First-principles data

With r2SCAN, we obtain for In3 N5 Sn1 Zn1 [Cm] a total magnetic moment per formula unit of 0.00 μB. With r²SCAN+rVV10, we obtain for Mo1 O7 W1 Zr1 [C2/m] (remark: the magnetic order is undecided) a magnetic moment of 0.00 μB per formula unit. With r2SCAN, we obtain for TiAuB [Cmcm] a net magnetic moment of 0.00 μB per formula unit. Calculations on As4 Ga5 P1 [R3m] with r²SCAN+rVV10 yield a total spin moment of 0.00 μB/formula unit.